DFT results

formula, space group, case, method, computed Eg [eV]
triclinic CuCs₃O₃, P1̄, -, r2SCAN, 1.36
tetragonal MoTi₃C₄, P4/mmm, -, r2SCAN, 0.00
tetragonal Au₃V₈Li₂H₇, I4̄m2, -, PBEsol, 0.00
SrInBi, P63/mmc, on the lattice of SrAgBi, revTPSS, 0.00